DFT results

orthorhombic Y2Pt (No. 36) / r2SCAN / E above hull: 53 meV/atom / cohesive energy: 5.59 eV atom⁻¹ / density of states at the Fermi energy: 0.87 per eV per atom / γ_bare: 6.12 mJ/(mol K²) / volumetric mass density: 7.87 g/cm^3 / spin-orbit-corrected formation energy per atom: -0.930 eV atom⁻¹
orthorhombic La2Ge3Si (No. 44) / r2SCAN / E above hull: 30 meV/atom / cohesive energy: 4.75 eV atom⁻¹ / density of states at the Fermi energy: 0.43 per eV per atom / γ_bare: 6.06 mJ/(mol K²) / volumetric mass density: 6.15 g/cm^3